| Formula | Space group | System | Method | Remark | Result |
|---|---|---|---|---|---|
| IrCoNi₂Al₄ | Amm2 | - | PET-OMat-S (machine-learned potential) | - | isotropic shear modulus μ (Hill approximation) 79.64 GPa; modulus of elasticity (Hill average) 207.5 GPa; Poisson's ratio (Hill) 0.303; longitudinal sound speed in the polycrystalline material 5.944 km s⁻¹; shear sound speed (polycrystalline) 3.162 km s⁻¹; Debye temperature from elastic wave velocities 454.3 K |
| RuCuGa2 | P4/mmm | on the lattice of RuIrGa2 | GGA-PBEsol | - | DOS within ~0.2 eV of E_F 0.486 states/eV per atom |
| O in place of As at the interface of TiN(001) on In0.5Ga0.5As(001) | - | 1.44×10¹⁴ per cm² | r²SCAN | the Fermi level reaches a band edge; an idealized interface; this method failed its lab check on Si and Ge | change in the conduction-band Schottky barrier with dopant segregation (doped − undoped) -0.25 eV |
| Pd(AsF₆)₂ | P1̄ | (011̄)-oriented surface, outermost layer F, subsurface F and F | r²SCAN+rVV10 | - | Δz of surface F (positive away from the slab center) -0.75 angstrom |
| BaTiRuO₆ | P3̄1m | - | SevenNet-0 (machine-learned potential) | - | average volume per atom 15.5 Å³/atom |
| antimony telluride (0001) (R3̄m) covered by magnesium oxide (100) (Fm3̄m) | - | - | r²SCAN+rVV10 | - | ideal work of separation 0.322 J/m²; shortest interatomic distance across the interface 3.38 angstrom; potential step due to the interface dipole -0.133 eV |
| Fe₅Ir | Cmmm | - | r²SCAN+SOC | - | magneto-crystalline anisotropy energy density K_MCA 1.48 MJ/m³; magnetocrystalline anisotropy (MCA) 0.14 meV per magnetic atom; anisotropy field 1.6 T; magnetic hardness parameter κ 0.59; upper limit of the energy product 1053 kJ/m³; spin-only magnetisation 2.30 T |
| Sm₃Au₃Bi₄ | I4̄3d | - | r²SCAN+rVV10 with HSE06 band edges | - | p-type limit of E_F − E_V -0.40 eV; n-type Fermi-level limit below the conduction band edge -0.25 eV |
| Na₃RuH₇ | P4₂/mnm | holes | HSE06+SOC | The holes are so heavy that they may hop rather than move in bands, which the calculation assumes | 900 K Seebeck coefficient when doped to 1e+18 carriers per cubic centimeter 905 uV/K; 900 K Seebeck coefficient when doped to 1e+19 carriers per cubic centimeter 706 uV/K; 900 K Seebeck coefficient when doped to 1e+20 carriers per cubic centimeter 508 uV/K; 900 K Seebeck coefficient when doped to 1e+21 carriers per cubic centimeter 308 uV/K |
| NiAuAgIn₂ | P3m1 | - | GGA-PBEsol | - | softest optical mode frequency at q = 0 (negative if unstable) 61.98 cm^-1 |
| AgAu | Pmma | 1 + 1 superlattice | DFT-LDA | - | Debye temperature from elastic wave velocities 207.9 K |
| K₃Mg₂NpS₆ | C2/m | - | r²SCAN | - | electron effective mass along b 3.6 m_e; effective electron mass in the a direction 8.7 m_e |